Calculated properties

Q: What does r²SCAN+U give for orthorhombic ordered Cd₀.₅Zn₀.₅NiPtO₄ (C222₁)?
A: The mass density is 8.35 g/cm^3 and the formation energy with respect to competing phases is 9 meV/atom.

Task: estimate the r²SCAN result for tetragonal LaNiAsH (P4/nmm).
Answer: mass density 7.01 g/cm^3, formation energy with respect to competing phases 68 meV/atom, cohesive energy of the solid 4.39 eV atom⁻¹ and DOS at EF 0.65 per eV per atom

Q: What does r²SCAN give for tetragonal MnFe₄N₅ (I-4)?
A: The mass density is 5.32 g/cm^3, the formation energy with respect to competing phases is 36 meV/atom, the cohesive energy of the solid is 4.78 eV atom⁻¹ and the DOS at EF is 0.27 per eV per atom.

Task: estimate the r²SCAN result for orthorhombic MoGaAl (Cmcm).
Answer: mass density 7.11 g/cm^3, formation energy with respect to competing phases 18 meV/atom, cohesive energy of the solid 4.27 eV atom⁻¹ and DOS at EF 0.27 per eV per atom

Q: What does r²SCAN+rVV10 give for a-Si-Zn-Y-Na-O (cation ratio Si:Zn:Y:Na = 59:23:11:7) (remark: a learned potential made the glass)?
A: The ρ is 3.181 g/cm^3, the Young's modulus of elasticity is 68.444 GPa, the cation coordination number (mean) is 4.377, the average bond distance is 1.887 Å and the energy of formation from the elements is -2.786 eV atom⁻¹.

Q: What does r²SCAN give for nickel-tungsten-iron metallic glass (71 at.% Ni, 20 at.% W and 9 at.% Fe) (remark: a learned potential made the glass)?
A: The ρ is 11.740 g/cm^3, the average atomic coordination is 12.27, the average bond distance is 2.546 Å and the energy of formation from the elements is 0.134 eV atom⁻¹.

Q: What does r²SCAN give for orthorhombic lanthanum tritelluride (Cmcm)?
A: The mass density is 6.49 g/cm^3, the formation energy with respect to competing phases is -12 meV/atom, the cohesive energy of the solid is 3.92 eV atom⁻¹ and the DOS at EF is 0.19 per eV per atom.
Experimentally, it has a density of 6.88 g/cm³ (orthorhombic (pseudotetragonal)).

Task: estimate the HSE06 result for triclinic Hf₄Ti₁₁WO₃₂ (P1) (NSP calculation).
Answer: mass density 6.23 g/cm^3

Q: What does PBEsol give for tetragonal GaMnRh₂ (P4/mmm)?
A: The mass density is 10.29 g/cm^3, the average nearest-neighbor distance is 2.588 Å, the cell parameter a is 4.203 Å, the unit-cell parameter c is 3.020 Å and the average nearest-neighbor distance at the 8-coordinate Ga site is 2.588 Å.

Task: estimate the r²SCAN result for Cu3NbS3Se (R3m).
Answer: mass density 4.510 g/cm^3, average nearest-neighbor distance 2.335 Å, cell parameter a 7.885 Å, unit-cell parameter c 9.410 Å and average nearest-neighbor distance at the 4-coordinate Nb site 2.344 Å

Q: What does r²SCAN give for tetragonal Sc₂WFe₅B₂ (P4/mbm)?
A: The mass density is 7.80 g/cm^3.

Q: What does r²SCAN+rVV10 give for amorphous germanium-tellurium-selenium (11 at.% Ge, 8 at.% Te and 81 at.% Se) (remark: a learned potential made the glass)?
A: The ρ is 4.40 g/cm^3.